With rVV10, we obtain for Hf2SSe2Te in P3m1 a cell volume of 159.6 Å³ and a number of formula units Z of 1.
With PET-MAD-S 1.6 (machine-learned potential), we obtain for rock-salt gallium telluride in Fm-3m a cell volume of 201.5 Å³ and a number of formula units Z of 4.